orthorhombic chromium orthovanadate, start: r²SCAN; spin-polarised G0W0@r2SCAN (with PBEsol+U's spin-orbit coupling added); band gap by G0W0 from r2SCAN with spin-orbit coupling 3.19 eV; splitting of the conduction edge between the spins by G0W0 from r2SCAN with spin-orbit coupling 0.00 eV; margin from the conduction edge up to the lowest empty d level by G0W0 from r2SCAN with spin-orbit coupling 0.00 eV